Task: estimate the DFT-HSE06 result for SrLu2O4 (space group Fd-3m).
Answer: total magnetic moment per formula unit 0.00 μB

Task: estimate the DFT-r2SCAN result for orthorhombic Ba2O(O2) (space group Pbcn, No. 60).
Answer: total magnetic moment per formula unit 0.00 μB

Task: estimate the DFT-r2SCAN result for GeTa2O6 (space group C2/c).
Answer: total magnetic moment per formula unit 0.00 μB

Task: estimate the DFT-PBEsol result for β-NiMn.
Answer: total magnetic moment per formula unit 4.28 μB

Q: What does DFT-PBEsol give for monoclinic Fe4PtNi3 (space group C2/m, No. 12) (remark: another spin order may be lower)?
A: The total magnetic moment per formula unit is 12.73 μB.

Task: estimate the WC result for FeCoPd (space group P3m1) (remark: another spin order may be lower).
Answer: total magnetic moment per formula unit 4.81 μB

Task: estimate the r2SCAN+U+rVV10 result for trigonal CsAgMoCl6 (space group P312, No. 149).
Answer: total magnetic moment per formula unit 2.00 μB

Q: What does DFT (LDA) give for monoclinic Cu4AlVO8 (space group P2/m, No. 10)?
A: The total magnetic moment per formula unit is 0.00 μB.

Task: estimate the DFT-r2SCAN result for tetragonal Co2B (dicobalt boride) (space group I4/mcm, No. 140).
Answer: total magnetic moment per formula unit 2.65 μB

Q: What does DFT-PBEsol give for tetragonal Sc2Co5GaB2 (space group P4/mbm, No. 127)?
A: The total magnetic moment per formula unit is 0.00 μB.

Q: What does DFT-r2SCAN give for monoclinic BaTi3Ga5 (space group C2/m, No. 12)?
A: The total magnetic moment per formula unit is 0.27 μB.

Task: estimate the DFT-r2SCAN result for orthorhombic K2CuSiO4 (space group Pca2_1, No. 29) (remark: the magnetic order is undecided).
Answer: total magnetic moment per formula unit 1.00 μB

Task: estimate the DFT-r2SCAN result for triclinic Li2VWO6 (space group P1, No. 1).
Answer: total magnetic moment per formula unit 0.00 μB

Q: What does DFT-r2SCAN give for orthorhombic MgGaAlO4 (space group Imma, No. 74)?
A: The total magnetic moment per formula unit is 0.00 μB.

Q: What does rev-vdW-DF2+U+SOC give for GdCo2Ge2 (space group I4/mmm) (remark: not the ground state)?
A: The total magnetic moment per formula unit is 7.15 μB.

Q: What does HSE12s give for tetragonal Eu4As2O (space group I4/mmm, No. 139)?
A: The total magnetic moment per formula unit is 28.0 μB.

Task: estimate the DFT-r2SCAN result for tetragonal RuO2 (ruthenium dioxide) (space group I4_1/amd, No. 141).
Answer: total magnetic moment per formula unit 0.00 μB

Q: What does r2SCAN+rVV10 give for orthorhombic SrNbO2N (strontium niobium oxynitride) (space group Ima2, No. 46)?
A: The total magnetic moment per formula unit is 0.00 μB.

Task: estimate the rev-vdW-DF2 result for cubic antiperovskite MgNi3C.
Answer: total magnetic moment per formula unit 0.00 μB

Task: estimate the DFT-r2SCAN result for triclinic V2Si2O7 (space group P-1, No. 2).
Answer: total magnetic moment per formula unit 0.00 μB

Task: estimate the DFT-r2SCAN result for Gd2S3-type yttrium oxide (space group Pnma, No. 62).
Answer: total magnetic moment per formula unit 0.00 μB

Task: estimate the DFT-r2SCAN result for HgPbP2 (space group I-42d).
Answer: total magnetic moment per formula unit 0.00 μB

Task: estimate the vdW-DF result for V3ReS6Se2 (space group P3m1) (remark: another spin order may be lower).
Answer: total magnetic moment per formula unit 2.11 μB

Q: What does r2SCANh give for lead-tin yellow type I (Pb2SnO4) (space group P4_2/mbc, No. 135)?
A: The total magnetic moment per formula unit is 0.00 μB.